r2SCAN+rVV10 gives LaPoBr (space group Pnma) an avg. Bader vol. (La) of 22.7 Å^3, an avg. Bader vol. (Po) of 42.5 Å^3 and an avg. Bader vol. (Br) of 29.3 Å^3.

r²SCAN gives Ca3AgHf3F20 (space group P63/m) an avg. Bader vol. (Ag) of 15.4 Å^3, an avg. Bader vol. (Ca) of 11.6 Å^3, an avg. Bader vol. (Hf) of 9.4 Å^3 and an avg. Bader vol. (F) of 15.9 Å^3.

r²SCAN gives Bi2MgTiO6 (space group R3) an avg. Bader vol. (Bi) of 17.9 Å^3, an avg. Bader vol. (Mg) of 4.6 Å^3, an avg. Bader vol. (Ti) of 7.0 Å^3 and an avg. Bader vol. (O) of 13.1 Å^3.

r2SCAN+rVV10 gives RbTl2NpCl8 (space group P2/m) an avg. Bader vol. (Rb) of 28.3 Å^3, an avg. Bader vol. (Tl) of 28.7 Å^3, an avg. Bader vol. (Np) of 18.2 Å^3 and an avg. Bader vol. (Cl) of 32.1 Å^3.